DFT results

With DFT (r2SCAN), we obtain for monoclinic Ag₂CuY₈ [Cm] a total magnetic moment of 0.83 μB/formula unit. With r²SCAN+rVV10, we obtain for tetragonal SSn [I4̄] a total magnetic moment of 0.00 μB/formula unit.